DFT results

trititanium aluminide (0001)/neodymium oxychloride (001) stack | r²SCAN+rVV10 (remark: this method failed a lab check: work of separation) | work of separation W_sep 0.827 J/m²
UBr2Cl2 (C2/m) | r²SCAN+rVV10 | maximum phonon frequency 287 cm⁻¹ | ω_LO,max at Γ 279 cm⁻¹ | average phonon wavenumber 130 cm⁻¹ | Debye temperature Θ_D based on the mean phonon frequency ⟨ω⟩ 249 K | largest gap in the vibrational density of states (VDOS) 19 cm⁻¹ | vibrational zero-point energy 24.1 meV per atom
EuSnF7 (P21) | r²SCAN shifted to the HSE06 gap | index of refraction at 19° to the a-axis for a wavelength of 589 nm 1.41 | index of refraction for b-polarized light (589 nm) 1.42 | refractive index at 31° from [001] at a wavelength of 589 nm 1.43
Ga₂In₃Sn₂ (C2/m) | r2SCAN | L* (CIELAB colour) 93 | CIELAB a* 0.00 | CIELAB b* (+ yellow, − blue) 0.00 | chroma (C*_ab) 0.00